Simulation summary

Within rev-vdW-DF2, Cd2MgZn3Se6 [P1] is found to have a calculated band gap of 1.04 eV. Within DFT-r2SCAN, PbCdAs2O7 [P-1] is found to have an energy above hull of 0.0 meV/atom, a cohesive energy of 4.12 eV/atom, a density of 6.29 g/cm³ and a formation energy with spin-orbit coupling of -1.403 eV/atom. Within DFT-r2SCAN, BaSr2LaPd [P4/mmm] is found to have an electrons per atom (filled shells, Ba 5p) of 6.0, a band centre from the Fermi level (filled shells, Ba 5p) of -14.72 eV, an electrons per atom (filled shells, La 5d) of 2.4, a band centre from the Fermi level (filled shells, La 5d) of -1.17 eV, an electrons per atom (filled shells, La 4f) of 0.1 and a band centre from the Fermi level (filled shells, La 4f) of -2.23 eV. Within r2SCAN + SOC, electrons in BaZrO3 [Imma] is found to have a highest power factor over relaxation time (with a coefficient of at least 100 microvolt per K, 300 K) of 13 ×10¹⁰ W/(m K² s). HfTiAu2 [P4mm] (at 10 GPa) was studied in mBEEF, where its density of states within about 0.2 eV of the Fermi level equals 0.464 states/eV per atom and its mean Fermi velocity equals 4.750 10⁵ m/s. Within EAM (force field), Mg4NiPdAl2 [P-6m2] (1/1 SL) is found to have an elastic Debye temperature of 276.2 K. Cd2ZnTe3 [Cc] (T/K = 300) was studied in r2SCAN+rVV10, where its frequency below which heat is carried in 100 nm grains (50%) equals 31 cm-1 and its frequency below which heat is carried in 100 nm grains (90%) equals 89 cm-1. Within PBEsol+D3(BJ), SrGa4Ge3 [P4/mmm] is found to have a calculated band gap of 0.00 eV. Co7Rh [P-6m2] was studied in DFT-r2SCAN, where its reflectance (450 nm) equals 69 %, its reflectance (550 nm) equals 69 %, its reflectance (633 nm) equals 66 % and its reflectance (650 nm) equals 66 %. Negative charge carriers (e⁻) in Dy2O2(CN2) [P-3m1] was studied in DFT-HSE06, where its Seebeck coefficient at 900 K (doping 1e+18 per cm³) equals -616 μV/K, its Seebeck coefficient at 900 K (doping 1e+19 per cm³) equals -418 μV/K, its Seebeck coefficient at 900 K (doping 1e+20 per cm³) equals -230 μV/K and its Seebeck coefficient at 900 K (doping 1e+21 per cm³) equals -104 μV/K. A Sn self-interstitial (Sn_i) in TiSn3O8 [Immm] was studied in r2SCAN with HSE06 band edges (remark: further charges may be stable), where its transition level below conduction band (+4/+3) equals 1.15 eV. Within DFT-HSE06, substitutional Sb on the Si site at the β-Si3N4/Si(111) interface (incorporated dose: 1.95x10^14 at/cm2) (remark: a nearly equal site gives another shift; an idealized interface; this method failed its lab check) is found to have an energy relative to the main interface site (in place of Si, in the interior of Si) of 0.49 eV, an energy relative to the main interface site (in place of Si, in the third atomic layer of Si) of 0.00 eV, an energy relative to the main interface site (in place of Si, in the first atomic layer of Si) of 0.14 eV and an energy relative to the main interface site (in place of Si, in the interior of β-Si3N4) of 6.08 eV. Within DFT-HSE06, H in an interstitial position (H_i) in Na2LuMoO4(PO4) [Ibca] is found to have a transition level above valence band (+1/0) of 4.42 eV, a transition level below conduction band (+1/0) of 1.29 eV, a transition level above valence band (0/-1) of 4.79 eV and a transition level below conduction band (0/-1) of 0.92 eV. Zn3S2Se [P3m1] (under biaxial strain of +3% in the (0001) plane) was studied in DFT-PBEsol (remark: without LO-TO splitting), where its top optical phonon equals 323 cm-1. C24H30F8N2O6 [P-1] was studied in r2SCAN+rVV10 shifted to the HSE06 gap, where its refractive index at long wavelengths equals 1.61, its electronic permittivity equals 2.61, its refractive index at 589 nm equals 1.64, its birefringence at long wavelengths equals 0.207, its birefringence at 589 nm equals 0.237 and its Abbe number equals 31. Within DFT-r2SCAN, A15 Nb3Ga(321) is found to have a surface energy of 2.16 J/m2. Within r2SCAN + SOC, MgSnP2 [I-42d] is found to have a undoped Seebeck coefficient (900 K) of -336 μV/K. Within DFT-r2SCAN, VFe2Ni [R-3m] is found to have a states at the Fermi level per eV per atom of its element (V 3d) of 0.52, a states at the Fermi level per eV per atom of its element (Fe 3d) of 0.52 and a states at the Fermi level per eV per atom of its element (Ni 3d) of 0.48. Within r2SCAN+U, Rb3Li2PuF9 [P-3m1] is found to have a sizes of spin moments (with spin-orbit coupling, Pu) of 3.34 μB and a net spin moment (with spin-orbit coupling) of 3.84 μB per formula unit. ScBiO4 [Cmmm] (+1% biaxial strain parallel to (010), zero out-of-plane strain) was studied in DFT-HSE06, where its calculated smallest direct gap equals 1.674 eV, its median energy of the optical transitions equals 8.329 eV, its energy relative to the unstrained cell equals 3.524 meV/atom and its mean in-plane stress, positive in tension equals 4.856 GPa. Within DFT-r2SCAN, ScCrNi4 [F-43m] is found to have an energy of formation of -0.25 eV/atom. A Ca monovacancy (VCa) in Ca2ScSbO6 [P2_1/c] (in the growth limit that most favours this defect) was studied in r2SCAN with HSE06 band edges (remark: further charges may be stable), where its formation energy with Fermi level at valence band top (charge +4) equals 1.82 eV, its formation energy with Fermi level at valence band top (charge +2) equals 1.89 eV, its formation energy with Fermi level at valence band top (charge +1) equals 3.23 eV, its formation energy with Fermi level at valence band top (charge 0) equals 4.50 eV, its formation energy with Fermi level at valence band top (charge -1) equals 5.20 eV and its formation energy with Fermi level at valence band top (charge -2) equals 6.73 eV. Within DFT-r2SCAN, ScTiN2 [Fd-3m] (spin-orbit: if heavy) is found to have a phonon-limited resistivity at 300 K along the best direction in r2SCAN, with any correction for spin-orbit coupling of 18.44 μΩ cm, a ratio of the highest to the lowest resistivity by direction in r2SCAN, with any correction for spin-orbit coupling of 1.00, a phonon-limited resistivity at 77 K by Ziman's formula in r2SCAN, with any correction for spin-orbit coupling of 0.89 μΩ cm, a rise of the phonon-limited resistivity with temperature at 300 K of 0.490 % per K, a Drude lifetime of the electrons at 300 K in r2SCAN, with any correction for spin-orbit coupling of 10.7 fs and a plasma energy in r2SCAN, with any correction for spin-orbit coupling of 4.99 eV. Within r2SCAN+rVV10 with HSE06 band edges, Fddd Sc2S3(001) on P-4m2 CdZnTe2(100) [zincblende (110)] is found to have a valence offset (film less substrate) of -0.795 eV and a conduction offset (film less substrate) of -0.392 eV. Within r2SCAN with HSE06 band edges, Si on B's site in Ca3B2N4 [Pnnm] (site 8h at 0.24 0.0 0.26, in the growth that favours it most) (remark: further charges may be stable) is found to have a formation energy with Fermi level in mid gap of 1.95 eV. Within DFT-r2SCAN, CuNiF6 [R-3] is found to have a bulk modulus of 52 GPa. Within DFT-PBEsol, Zn2SiO4 [I-42d] (-3% uniaxial strain along [001]) (remark: without LO-TO splitting) is found to have a top optical phonon of 920 cm-1. Holes in BaZn2(BO3)2 [P212121] was studied in r2SCAN + SOC (remark: The holes are so heavy that they may hop rather than move in bands, which the calculation assumes), where its highest power factor over relaxation time (300 K) equals 7.7 ×10¹⁰ W/(m K² s), its highest power factor over relaxation time (600 K) equals 7.6 ×10¹⁰ W/(m K² s) and its highest power factor over relaxation time (900 K) equals 7.3 ×10¹⁰ W/(m K² s). Ir5Si3 [R-3m] was studied in r2SCAN with the coupling to phonons, where its Sommerfeld coefficient γ in r2SCAN equals 7.44 mJ/(mol K²). Within DFT-PBEsol, VFeF6 [R-3] (under biaxial strain of -1% in the (0001) plane) is found to have a lowest optical phonon at the zone centre (negative if imaginary) of 61.36 cm⁻¹. A (110) film of HfAuCuIn (about 9 Å thick, with Zn for the outermost Cu) was studied in DFT-PBEsol, where its calculated band gap equals 0.00 eV. BaCrP2O7 [P-1] (at 300 K) was studied in r2SCAN+U, where its frequency below which heat is carried (50%) equals 53 cm-1 and its frequency below which heat is carried (90%) equals 310 cm-1.